DFT results

formula & symmetry & theory & remark & net magnetic moment [μB/formula unit] \\
\hline
Ba2Sr2CaTi5O15 & No. 38 & HSE06 hybrid DFT & - & 0.00 \\
SrNiYTaO6 & No. 216 & DFT (PBEsol) & another spin order may be lower & 2.0 \\
Mn2Co2N & Cmmm & DFT (PBEsol) & another spin order may be lower & 6.62 \\
WMoO6 & No. 14 & r2SCAN+rVV10 & - & 0.00 \\